Q: What does a learned potential, harmonic, at constant volume, on a structure that the potential relaxed and DFT didn't give for BiF₆Y [Amm2, No. 38]?
A: The lattice specific heat C_v at 298 K (harmonic phonons, ML potential) is 173.6 J/(mol K).

Q: What does PET-MAD, harmonic, at constant volume, on a structure that the potential relaxed and DFT didn't give for Sc2ZrAs2Se2 [P21/m]?
A: The lattice specific heat C_v at 298 K (harmonic phonons, ML potential) is 165.2 J/(mol K).

Task: estimate the a learned potential, harmonic, at constant volume, on a structure that the potential relaxed and DFT didn't result for Sc2SnSe4 [Pnma].
Answer: lattice specific heat C_v at 298 K (harmonic phonons, ML potential) 165.9 J/(mol K)

Q: What does a learned potential, harmonic, at constant volume, on a structure that the potential relaxed and DFT didn't give for Ge₄NiPd₃Y₂ [P4̄m2, No. 115] (element: Y)?
A: The lattice specific heat C_v at 298 K (harmonic phonons, ML potential) is 237 J/(mol K).

Task: estimate the a learned potential, harmonic, at constant volume, on a structure that the potential relaxed and DFT didn't result for Y3Ir [Pnma].
Answer: lattice specific heat C_v at 298 K (harmonic phonons, ML potential) 96.8 J/(mol K)

Task: estimate the a learned potential, harmonic, at constant volume, on a structure that the potential relaxed and DFT didn't result for Cl₆RbV [R3̄, No. 148] (element: Rb).
Answer: lattice specific heat C_v at 298 K (harmonic phonons, ML potential) 186.4 J/(mol K)

Task: estimate the a learned potential, harmonic, at constant volume, on a structure that the potential relaxed and DFT didn't result for LiLa2SbO6 [R-3].
Answer: lattice specific heat C_v at 298 K (harmonic phonons, ML potential) 195 J/(mol K)

Task: estimate the a learned potential, harmonic, at constant volume, on a structure that the potential relaxed and DFT didn't result for Cl₂I₂LaO₁₂Y₃ [P2₁2₁2, No. 18] (element: I).
Answer: lattice specific heat C_v at 298 K (harmonic phonons, ML potential) 380 J/(mol K)

Task: estimate the a learned potential, harmonic, at constant volume, on a structure that the potential relaxed and DFT didn't result for Ba₄GaHg [P4/mmm, No. 123].
Answer: lattice specific heat C_v at 298 K (harmonic phonons, ML potential) 148.2 J/(mol K)

Task: estimate the a learned potential, harmonic, at constant volume, on a structure that the potential relaxed and DFT didn't result for B₃H₁₃Mg₂ [Cc, No. 9].
Answer: lattice specific heat C_v at 298 K (harmonic phonons, ML potential) 184 J/(mol K)

Task: estimate the a learned potential, harmonic, at constant volume, on a structure that the potential relaxed and DFT didn't result for CeN₂Ru [P4/mmm, No. 123].
Answer: lattice specific heat C_v at 298 K (harmonic phonons, ML potential) 80.8 J/(mol K)

Q: What does a learned potential, harmonic, at constant volume, on a structure that the potential relaxed and DFT didn't give for Ga₂MoTiZr₂ [Immm, No. 71]?
A: The lattice specific heat C_v at 298 K (harmonic phonons, ML potential) is 139.8 J/(mol K).

Task: estimate the a learned potential, harmonic, at constant volume, on a structure that the potential relaxed and DFT didn't result for In₄NiYb [Cmcm, No. 63] (element: Ni).
Answer: lattice specific heat C_v at 298 K (harmonic phonons, ML potential) 145.8 J/(mol K)

Task: estimate the a learned potential, harmonic, at constant volume, on a structure that the potential relaxed and DFT didn't result for Cl₂H₂OSn [P2₁2₁2₁, No. 19].
Answer: lattice specific heat C_v at 298 K (harmonic phonons, ML potential) 109.8 J/(mol K)

Q: What does a learned potential, harmonic, at constant volume, on a structure that the potential relaxed and DFT didn't give for Hf₂ReTa₃ [R3̄m, No. 166]?
A: The lattice specific heat C_v at 298 K (harmonic phonons, ML potential) is 144.6 J/(mol K).

Task: estimate the PET-MAD, harmonic, at constant volume, on a structure that the potential relaxed and DFT didn't result for As₅KTi₄ [P6̄m2, No. 187].
Answer: lattice specific heat C_v at 298 K (harmonic phonons, ML potential) 233 J/(mol K)